Computed values

## ZrCdAg2Se2Te2 (space group Fmm2)
GGA-PBEsol results
remark: doubtful
mean electron effective mass: 0.82 electron masses

## C12H32Au2Cl8N2O6 (space group P-1)
r2SCAN+rVV10 results
mean electron effective mass: 2.40 electron masses

## AgHoBaSe2S (space group Cmcm)
r2SCAN+rVV10 results
mean electron effective mass: 0.59 electron masses

## Cu2ScYO2Te2 (space group P4mm)
TASK results
mean electron effective mass: 1.29 electron masses

## C12H16CdN2O8 (space group C2/m), external pressure of 1.5 GPa
r2SCAN+D3(BJ)-ATM results
mean electron effective mass: 1.94 electron masses

## YCaAsSe (space group R3m)
r2SCAN+rVV10 results
mean electron effective mass: 0.32 electron masses

## SnAlAgS4 (space group Imma)
r²SCAN results
mean electron effective mass: 0.25 electron masses

## SnTiF6 (space group C2/m)
r²SCAN results
mean electron effective mass: 6.90 electron masses

## TiMnO4 (space group Cccm)
r2SCAN+U results
mean electron effective mass: 2.80 electron masses

## Mo2BiF11 (space group Ibam)
r2SCAN+U results
mean electron effective mass: 4.20 electron masses

## Fr2RbAsI6 (space group Fm-3m)
r2SCAN+rVV10 results
mean electron effective mass: 0.45 electron masses

## MoSc6O12 (space group R-3)
MS-B86bl results
remark: doubtful
mean electron effective mass: 4.35 electron masses

## Zn5Hg2S4Se3 (space group R3m)
r²SCAN results
remark: doubtful: the gap is so narrow that the bands may be inverted
mean electron effective mass: 0.10 electron masses

## C13H16N2O6S (space group P1)
r2SCAN+rVV10 results
mean electron effective mass: 11.00 electron masses

## Cu2AlInBr8 (space group C2), 1 + 1 superlattice
r²SCAN results
mean electron effective mass: 0.52 electron masses

## NpSc3Tl3Se8 (space group R-3m)
r2SCAN+rVV10 results
mean electron effective mass: 4.20 electron masses

## Cs2SiS3 (space group C2/m), +2% uniaxial strain along [100]
GGA-PBEsol results
mean electron effective mass: 1.38 electron masses

## HgAuAgO4 (space group P-1)
r²SCAN results
mean electron effective mass: 1.33 electron masses

## Mg(ClO3)2·6H2O (space group P2_1/c)
r2SCAN+rVV10 results
mean electron effective mass: 4.30 electron masses

## V2NdRb3O8 (space group P-3m1)
r²SCAN results
mean electron effective mass: 1.50 electron masses

## PuUBa2S6 (space group P2_1/c)
r2SCAN+rVV10 results
mean electron effective mass: 2.60 electron masses

## Cd2Rb2SeS2 (space group C2/m)
r2SCAN+rVV10 results
mean electron effective mass: 0.27 electron masses

## Fe3Cd2O8 (space group C2)
r2SCAN+U results
mean electron effective mass: 2.30 electron masses